| compound | space group | theory | remark | mixing energy relative to CuInS2 and CuInSe2 in the P-4m2 structure [meV atom⁻¹] |
|---|---|---|---|---|
| ordered CuInSe0.25S1.75 | Imm2, #44 | HSE | doubtful: it includes the strain energy of another functional's geometry | 4.016 |